Computed values

Task: estimate the DFT (r2SCAN) result for hexagonal CaAuAs (P-6m2).
Answer: electronic density of states near the Fermi level (within about 0.2 eV) 0.233 states/eV per atom and average electron speed at the Fermi level 4.476 10⁵ m/s

Q: What does DFT (r2SCAN) give for La2Mg4PdCu (Amm2)?
A: The color coordinate L* is 85, the CIE a* is 0.00, the CIELAB b* is 3 and the C* is 3.

Q: What does r²SCAN with hybrid band edges give for amorphous Sc0.7Nb0.3O1.8 on GaN (remark: a learned potential made the glass; this method failed a lab check: barrier for electrons)?
A: The CBO (barrier for electrons) is 1.217 eV.

Q: What does DFT (r2SCAN) give for ScZrCoRh (F-43m)?
A: The bulk modulus B0 is 141 GPa.

Task: estimate the hybrid DFT (HSE06) result for TaNb2O6 (P21/c).
Answer: εs 24

Q: What does r²SCAN+rVV10 give for tetragonal La5AuTe4 (I4/m)?
A: The La 5d partial density of states at the Fermi level per eV per La atom is 0.58, the La 4f partial density of states at the Fermi level per eV per La atom is 0.083, the Au 5d partial density of states at the Fermi level per eV per Au atom is 0.050, the Te 5s partial density of states at the Fermi level per eV per Te atom is 0.003 and the Te 5p partial density of states at the Fermi level per eV per Te atom is 0.048.

Q: What does HSE06 + spin-orbit coupling give for hole carriers in hexagonal NaBe4SbO7 (P63mc)?
A: The S at carrier concentration 1e+18 cm⁻³ and T = 300 K is 757 uV/K, the S at carrier concentration 1e+19 cm⁻³ and T = 300 K is 559 uV/K, the S at carrier concentration 1e+20 cm⁻³ and T = 300 K is 363 uV/K and the S at carrier concentration 1e+21 cm⁻³ and T = 300 K is 174 uV/K.

Task: estimate the hybrid DFT (HSE06) result for CaAg2NpS4 (I-4m2).
Answer: calculated min. direct gap 0.61 eV

Q: What does r²SCAN+rVV10 with HSE06 band edges give for I4/mcm RbN3(112) on Fm-3m CaSe(100)?
A: The VBM of RbN3 relative to CaSe is -1.86 eV and the CBM of RbN3 relative to CaSe is 0.85 eV.

Q: What does DFT-PBEsol give for Ruddlesden-Popper Sr2TiO4 ((001)-plane biaxial strain: +1%)?
A: The lattice strain Δd/d0 of the (001) planes is -0.651 %.

Task: estimate the r²SCAN+rVV10 shifted to the HSE06 gap result for triclinic C16H9ClO4 (P-1).
Answer: refractive index in the long-wavelength limit 1.88, high-frequency dielectric constant ε∞ 3.52, refractive index at a wavelength of 589 nm 1.96, birefringence in the long-wavelength limit 0.474, birefringence (λ = 589 nm) 0.577 and Abbe number 14

Q: What does DFT (r2SCAN) give for the (010) surface of La3GaO6 (Cmc21) (ending in 2 O over O, from the bulk band edges)?
A: The surface IP is 5.7 eV.

Task: estimate the r²SCAN+rVV10 result for monoclinic Y4AgTeSe2 (P2/m).
Answer: shortest Y–Se bond length 2.85 Å, shortest Ag–Y bond length 2.95 Å and shortest Y–Te bond length 3.03 Å

Task: estimate the DFT (r2SCAN) result for orthorhombic Ti6Fe5Ru (Immm).
Answer: color coordinate L* 81, CIE a* 0.00, CIELAB b* -2 and C* 2

Task: estimate the r²SCAN with HSE06 band edges result for the Ge self-interstitial (Ge_i) in monoclinic Mg2Ge3O8 (C2/m).
Answer: transition level ε(4+/2+) measured from the VBM 2.83 eV, transition level ε(4+/2+) measured down from the CBM 2.48 eV, transition level ε(2+/+) measured from the VBM 4.34 eV, transition level ε(2+/+) measured down from the CBM 0.98 eV, transition level ε(-/2-) measured from the VBM 4.56 eV and transition level ε(-/2-) measured down from the CBM 0.75 eV

Task: estimate the DFT (r2SCAN) result for the (112) surface plane of monoclinic Ni5Pt2 (C2/m).
Answer: work function 5.0 eV

Q: What does DFT (r2SCAN) give for tetragonal CaScB12 (P4/mmm)?
A: The Drude plasma energy ħΩ_p is 3.03 eV, the square root of the mean-square Fermi velocity is 5.92 ×10⁵ m/s, the ρ·λ is 32.3 ×10⁻¹⁶ Ω m², the smallest intraband plasma frequency is 2.35 eV, the maximum Drude plasma frequency is 3.31 eV and the product of bulk resistivity and mean free path (ρ0λ) along the optimal axis is 27.0 ×10⁻¹⁶ Ω m².

Task: estimate the r²SCAN+rVV10 result for K8TiP4 (Fd-3m).
Answer: conduction-band density-of-states effective mass 1.5 m0, conduction band effective density of states Nc at 300 K 4.8e+19 cm^-3, energy of the next conduction band above the lowest one 0.46 eV, mh 2.1 m0, valence-band density-of-states effective mass 5.8 m0 and hole effective density of states (Nv) at 300 K 3.5e+20 cm^-3

Task: estimate the r²SCAN, from the Fermi surface result for monoclinic CsTa2RuTe2Se (P21/m).
Answer: average plasma frequency ωp 1.49 eV

Task: estimate the DFT (r2SCAN) result for Zr9W4B (P63/mmc).
Answer: color coordinate L* 80, CIE a* 1, CIELAB b* 1 and C* 1

Q: What does DFT (r2SCAN) give for monoclinic Pt3P2 (C2/c)?
A: The imaginary dielectric function ε2 (interband only) at 0.5 eV is 56, the imaginary dielectric function ε2 (interband only) at 0.75 eV is 54, the imaginary dielectric function ε2 (interband only) at 1 eV is 45, the imaginary dielectric function ε2 (interband only) at 1.25 eV is 36, the imaginary dielectric function ε2 (interband only) at 1.5 eV is 30 and the imaginary dielectric function ε2 (interband only) at 2 eV is 22.

Task: estimate the DFT-PBEsol result for NbVMn2 (Cmmm) (remark: doubtful: it relaxed to a cell whose proportions differ from the given one's by over 8%).
Answer: V/N 13 Å^3/atom

Task: estimate the DFT (r2SCAN) result for a free-standing 2D crystal of tetragonal VSiTe (P4/nmm) (1L) (remark: doubtful: it includes the strain energy of another functional's geometry).
Answer: E_f -0.3 eV atom⁻¹

Q: What does r²SCAN+rVV10 give for amorphous Si60Mg40 oxynitride with 51% N (remark: a learned potential made the glass)?
A: The density d is 2.93 g/cm3.